First-principles data

[r²SCAN+rVV10] monoclinic Bi3La4Sb (space group P2/c, no. 13): DOS-weighted average of E − E_F over occupied Bi 6p states = -1.65 eV, n(Sb 5s) per atom summed over filled states = 1.5, DOS-weighted average of E − E_F over occupied Sb 5s states = -8.60 eV, n(Sb 5p) per atom summed over filled states = 3.8, DOS-weighted average of E − E_F over occupied Sb 5p states = -1.79 eV
[MACE-MPA-0 (machine-learned potential)] tetragonal OsNaKO4 (space group I-4, no. 82) (remark: doubtful: it relaxed to a cell whose proportions differ from the given one's by over 8%): wavenumber of the lowest-lying optical phonon at the Brillouin zone centre (negative if imaginary) = 103.3 cm-1
[PBEsol+DMFT] tetragonal Zn2MnBa2As2O2 (space group I4/mmm, no. 139), neutral vacancy on the As sublattice, simulation box of 36 atoms: largest paramagnetic-state d-shell local moment at long times = 4.690 μB, max. instantaneous d moment = 4.720 μB
[r²SCAN+U+rVV10] trigonal Co2B6O12ClF2N (space group P3, no. 143) (remark: the magnetic order is undecided): net magnetic moment μ = 0.25 μB per atom
[r2SCAN] rhombohedral Al4Ga3P7 (space group R3, no. 146), neutral native Al interstitial, simulation box of 28 atoms: calculated max. energy gap near E_F = 1.134 eV, calculated HOMO-LUMO gap = 0.000 eV
[r²SCAN+D4] rhombohedral BiSmTe3 (space group R3m, no. 160), (11-20)-oriented surface: E_surf = 0.61 J m⁻²
[r²SCAN+U] monoclinic VCsF4 (space group P2/c, no. 13), (010)-oriented surface, Cs termination above Cs and 4 F: E_surf = 0.38 J m⁻²
[r2SCAN] tetragonal AuNiFe2N (space group P4/mmm, no. 123): logarithmic derivative of the magnetic moment with respect to volume = 0.69, bulk modulus B = 188 GPa
[PBEsol] GaAlN2 (space group Pmc21), -1% biaxial strain in the (001) plane: atomic volume = 10.8 A^3/atom
[r²SCAN+rVV10] rhombohedral Au4S (space group R-3m, no. 166): calculated E_gap = 0.09 eV
[r2SCAN] tetragonal Ru4YLaP4 (space group P4/mmm, no. 123): Δa/a (%) per 1% ΔV/V = 0.18, percent change in lattice parameter c per 1% change in volume = 0.64
[r2SCAN] BaMgAgAu (space group R3m): elastic modulus c11 = 78.0 GPa, elastic modulus c12 = 35.9 GPa, elastic modulus c13 = 24.0 GPa, elastic modulus c33 = 56.2 GPa, elastic modulus c44 = 14.9 GPa, elastic modulus c14 = -0.8 GPa
[r2SCAN] Na2O (space group Fm-3m): electron DOS effective mass = 0.37 m0, effective conduction band density of states (300 K) = 5.6e+18 per cm³, m_h = 6.8 m0, effective hole mass for density of states calculations = 38 m0, effective density of states in the valence band at room temperature = 6e+21 per cm³, energy separation between the two highest valence bands = 0.00 eV
[PBEsol] B2 FeRh (space group Pm-3m) (remark: without LO-TO splitting): highest phonon wavenumber at q = 0 (without LO–TO splitting) = 197 cm-1
[HSE06] orthorhombic Cu2BeSiSe2S2 (space group Amm2, no. 38), periodic 3/3 multilayer (remark: doubtful: the cells may differ in a second way, such as a distortion that only some of them made, so their differences needn't come from the stated change): calculated E_gap = 0.57 eV
[r2SCAN] triclinic Ba3Sb2O6 (space group P-1, no. 2): hole effective mass at 18° from the normal to the ac plane = 6.8 m0, hole effective mass m_h* at 14° to the [1−11] axis = 13 m0, effective hole mass along a direction 22° from the a axis = 17 m0